Computed values

DFT (r2SCAN) run on tetragonal Zr3Nb3CN5 (space group P4mm) finished: magnetic moment = 0.00 μB per formula unit
DFT (r2SCAN) run on MnFeSiN3 (space group Cc) finished: magnetic moment = 0.00 μB per formula unit